Task: estimate the r2SCAN+rVV10 result for triclinic TlBiHg2Br8 in P-1, no. 2.
Answer: computed monolayer band gap 2.69 eV and computed single-layer band gap including spin-orbit interaction 2.47 eV

Task: estimate the hybrid DFT (HSE06) result for orthorhombic Mn(OH)Cl in Pnma, no. 62.
Answer: computed monolayer band gap 4.68 eV

Task: estimate the hybrid DFT (HSE06) result for C9H6CoN6O2 in C2/m.
Answer: computed monolayer band gap 2.69 eV

Q: What does hybrid DFT (HSE06) give for monoclinic Ca2CdBr6 in C2/m, no. 12?
A: The computed monolayer band gap is 4.93 eV.

Q: What does hybrid DFT (HSE06) give for NiPS3 in C2/m?
A: The computed monolayer band gap is 3.05 eV.

Task: estimate the r2SCAN+U+rVV10 result for monoclinic MoAs2O7 in P21/c, no. 14.
Answer: computed monolayer band gap 3.42 eV and computed minimum direct band gap of the monolayer 3.69 eV

Task: estimate the hybrid DFT (HSE06) result for monoclinic ordered Sn0.5Ge0.5Se in P21/m, no. 11.
Answer: computed monolayer band gap 1.60 eV

Q: What does hybrid DFT (HSE06) give for monoclinic Zn(C2NF3)2(AsF6)2 in P21/c, no. 14?
A: The computed monolayer band gap is 8.16 eV.